CoNiGa$_2$ (No. 123) / r2SCAN / shortest Co–Ga bond length 2.47 Å / shortest Ni–Ga bond length 2.50 Å
LiBaPO$_4$ (No. 159) / r2SCAN / rms displacement of O along c at 298 K 0.128 Å / rms thermal displacement of O atoms normal to the c axis at 298 K 0.118 Å
LuMg (110) [Pm$\bar{3}$m]/YbIn (110) [Pm$\bar{3}$m] junction / r2SCAN+rVV10 / work per unit area to separate the interface into two free surfaces 2.25 J m⁻² / minimum interfacial distance 3.15 Å / contact potential difference Φ(LuMg) − Φ(YbIn) 0.22 eV
Ta$_2$NbWB$_4$ (No. 38) / r2SCAN / perceptual lightness L* 79 / color coordinate a* -1 / CIELAB b* 8 / metric chroma C*$_{ab}$ 8
SnGe$_2$O$_6$ (No. 150) / r2SCAN / average volume per atom 10 A^3/atom
Y$_2$Zn$_2$Al (No. 65) / r2SCAN / absorption cross section per particle volume (C$_{abs}$/V) for a small sphere immersed in water, 400 to 700 nm 19 μm²/μm³ / absorption cross section per particle volume (C$_{abs}$/V) for a small sphere immersed in water, 700 to 1350 nm 7.2 μm²/μm³
CuRuF$_6$ (No. 2) / r2SCAN / shear modulus μ 24.6 GPa / modulus of elasticity in tension 59.2 GPa / Poisson's ratio ν 0.20 / mass per unit volume 4.67 g/cm^3 / B 28.7 GPa / Ranganathan–Ostoja-Starzewski anisotropy index 2.9
Pb$_4$Te$_3$I$_2$ (No. 12) / r2SCAN+rVV10 / out-of-plane (⊥ ab) electron effective mass m* 0.22 mₑ / electron m* (∥ b) 0.24 mₑ / m$_e$*[100] 0.65 mₑ
LaIr$_2$Al$_2$ (No. 139) / HSE06 / calculated E$_{gap}$ 0.0 eV
ScRh$_2$Sn$_2$ (No. 59) / r2SCAN / elastic constant C$_{44}$ 50.6 GPa / elastic constant C$_{55}$ 64.0 GPa / elastic constant C$_{66}$ 65.0 GPa
FeB$_2$ (No. 62) / r2SCANh / calculated E$_{gap}$ 1.1 eV
CsCl-type ScRu / G₀W₀@r2SCAN / G0W0 electron lifetime at 2 eV 9.7 fs / G0W0 electron inelastic mean free path at 2 eV 4.4 nm / G0W0 electron inelastic mean free path at 5 eV 1.1 nm / hot-hole lifetime at 2 eV (G0W0) 3.1 fs / G0W0 hole inelastic mean free path at 2 eV 0.9 nm